Computed values

compound  space group  case  theory  result
bixbyite In2O3  Ia-3  F on O's site next to Ge on In's site  DFT-r2SCAN  minimum energy found with respect to the nearest pair for charge +2 and defect–defect distance 4.78 Å 0.32 eV; minimum energy found with respect to the nearest pair for charge +2 and defect–defect distance 4.98 Å 0.21 eV
ordered ZrTe$_{0.25}$Se$_{1.75}$  No. 156  -  r2SCAN+D3(BJ)  E$_{f}$ -1.5 eV per atom